{"formula": "monoclinic K2Sn2O5", "sg": "C2/m, no. 12", "xc": "LDA", "remark": "doubtful: it includes the strain energy of another functional's geometry", "formation energy [eV/atom]": -1.78}
{"formula": "tetragonal AlVAsO6", "sg": "P42nm, no. 102", "case": "at 300 K", "xc": "r²SCAN+U", "frequency below which heat is carried in 100 nm grains (50%) [cm-1]": 156, "frequency below which heat is carried in 100 nm grains (90%) [cm-1]": 364}
{"formula": "rhombohedral Bi", "sg": "R-3m", "case": "holes", "xc": "r²SCAN + SOC", "remark": "The undoped crystal's own electrons and holes change the coefficient by 10 μV/K or more up to 10¹⁹ per cm³ at 300 K, up to 10²⁰ at 600 K and up to 10²⁰ at 900 K, and the second set's often at heavier doping and lower temperature too. Those values, of which some even have their sign reversed, hang on the overlap, and on giving electrons and holes the same relaxation time. r2SCAN can close a real gap. HSE06 gives these bands no gap", "highest power factor over relaxation time (with a coefficient of at least 100 microvolt per K, 300 K) [×10¹⁰ W/(m K² s)]": 62}
{"formula": "rhombohedral Li4YAs2", "sg": "R-3m, no. 166", "case": "(10-11)-oriented surface", "xc": "GGA-PBEsol", "work function [eV]": 1.88}
{"formula": "cubic Ti4O", "sg": "Pm-3m, no. 221", "case": "on the lattice of Zr4O", "xc": "r²SCAN", "density of states within about 0.2 eV of the Fermi level [states/eV per atom]": 0.873, "Drude plasma energy (mean over directions) [eV]": 3.080, "resistivity times mean free path, ρλ (mean over directions) [10⁻¹⁶ Ω m²]": 15.10}
{"formula": "orthorhombic Hf6Nb2VIn3", "sg": "Cmmm, no. 65", "xc": "optPBE-vdW", "formation energy [eV/atom]": -0.09}
{"formula": "orthorhombic TiZn4", "sg": "Imma, no. 74", "xc": "r²SCAN", "unscreened plasma energy of free electrons [eV]": 3.76, "least unscreened plasma energy over polarisations [eV]": 3.51, "lowest plasmon [eV]": 14.02, "plasmonic quality −ε1/ε2 at 633 nm": 0.03, "sunlight absorbed by an opaque piece [%]": 46, "daylight through a 10 nm film [%]": 30}
{"formula": "monoclinic Ti3N4", "sg": "C2/m, no. 12", "case": "(101)-oriented surface", "xc": "r²SCAN", "surface energy [J/m2]": 1.16}
{"formula": "NaAgNpCl6", "sg": "P-31c", "xc": "r²SCAN+rVV10", "volume [Å³/atom]": 26.0}
{"formula": "Y2SiO5", "sg": "P21/c", "case": "Fe on Y's site, site 4e at 0.03 0.13 0.23, in the growth that favours it most", "xc": "r²SCAN with HSE06 band edges", "formation energy with Fermi level at valence band top (charge -1) [eV]": 4.50, "formation energy with Fermi level at valence band top (charge -2) [eV]": 10.03}
{"formula": "orthorhombic SrGeOSe2", "sg": "P212121, no. 19", "case": "p-type conduction", "xc": "r²SCAN + SOC", "highest power factor over relaxation time (300 K) [×10¹⁰ W/(m K² s)]": 3.4, "highest power factor over relaxation time (600 K) [×10¹⁰ W/(m K² s)]": 7.0, "highest power factor over relaxation time (900 K) [×10¹⁰ W/(m K² s)]": 10}
{"formula": "Cm2O3", "sg": "P-3m1", "xc": "r²SCAN", "energy above hull [meV/atom]": 8, "cohesive energy [eV/atom]": 6.71, "density [g/cm³]": 12.03, "net moment [μB per formula unit]": 0.00, "formation energy with spin-orbit coupling [eV/atom]": -3.468}
{"formula": "Sr0.5Pb0.5Ti0.75Ge0.25O3/lanthanum aluminate interface on Sr0.5Pb0.5Ti0.75Ge0.25O3(001)", "xc": "a dielectric-dependent hybrid + SOC", "hole barrier from the first layer into the second [eV]": 0.973, "computed first layer's gap [eV]": 2.69, "computed second layer's gap [eV]": 5.36}
{"formula": "Sr2AgZn4Si3", "sg": "P-4m2", "xc": "r²SCAN", "nearest neighbours (Zn–Si) [Å]": 2.46, "nearest neighbours (Ag–Zn) [Å]": 2.59, "nearest neighbours (Sr–Si) [Å]": 3.24}
{"formula": "triclinic C15H18ClIN2O2Pt", "sg": "P-1, no. 2", "xc": "r²SCAN+rVV10", "mean Bader basin volume (N) [Å³]": 11.1, "mean Bader basin volume (H) [Å³]": 6.3, "mean Bader basin volume (Pt) [Å³]": 15.2, "mean Bader basin volume (C) [Å³]": 9.7, "mean Bader basin volume (O) [Å³]": 15.0, "mean Bader basin volume (I) [Å³]": 49.5}
{"formula": "trigonal PbInAlF6", "sg": "P312, no. 149", "xc": "MS2", "remark": "doubtful: it includes the strain energy of another functional's geometry", "formation energy [eV/atom]": -2.65}
{"formula": "La4Zr3O12", "sg": "P1", "case": "interstitial Zr", "xc": "r²SCAN with HSE06 band edges", "unpaired electrons (charge -2)": 0.00}
{"formula": "rhombohedral Sc2Al3Ge", "sg": "R-3m, no. 166", "xc": "HISS", "elastic constant C33 [GPa]": 193.8, "elastic constant C44 [GPa]": 84.61, "Poisson's ratio (Hill average)": 0.190, "longitudinal speed of sound in a polycrystal [km/s]": 7.253, "transverse speed of sound in a polycrystal [km/s]": 4.489, "elastic Debye temperature [K]": 567.4}
{"formula": "orthorhombic SrMgAgAl2", "sg": "Imm2, no. 44", "xc": "r²SCAN", "electrons per atom (filled shells, Ag 4d)": 9.8, "band centre from the Fermi level (filled shells, Ag 4d) [eV]": -5.32, "electrons per atom (filled shells, Al 3p)": 2.8, "band centre from the Fermi level (filled shells, Al 3p) [eV]": -2.14}
{"formula": "cubic CaIn2O4", "sg": "Fd-3m, no. 227", "case": "point defect Mg(In)", "xc": "HSE", "remark": "further charges may be stable", "transition level above valence band (+1/0) [eV]": 0.21, "transition level below conduction band (+1/0) [eV]": 3.35, "transition level above valence band (0/-1) [eV]": 0.73, "transition level below conduction band (0/-1) [eV]": 2.83}
{"formula": "Zn5S3Se2", "sg": "C2", "xc": "PBEsol+D3(BJ)", "remark": "doubtful: it includes the strain energy of another functional's geometry", "formation energy [eV/atom]": -0.76}
{"formula": "BaMgSi", "sg": "Pnma", "case": "holes", "xc": "HSE06 + SOC", "Seebeck coefficient at 300 K (doping 1e+18 per cm³) [μV/K]": 545, "Seebeck coefficient at 300 K (doping 1e+19 per cm³) [μV/K]": 349, "Seebeck coefficient at 300 K (doping 1e+20 per cm³) [μV/K]": 158, "Seebeck coefficient at 300 K (doping 1e+21 per cm³) [μV/K]": 37}
{"formula": "monoclinic CaNi2In2", "sg": "C2/m, no. 12", "xc": "r²SCAN", "nearest neighbours (Ni–Ni) [Å]": 2.39, "nearest neighbours (Ni–In) [Å]": 2.62, "nearest neighbours (Ca–Ni) [Å]": 2.91}
{"formula": "orthorhombic MnRhO4", "sg": "Cmmm, no. 65", "xc": "r²SCAN+U", "reflectance (450 nm) [%]": 35, "reflectance (550 nm) [%]": 34, "reflectance (633 nm) [%]": 36, "reflectance (650 nm) [%]": 37}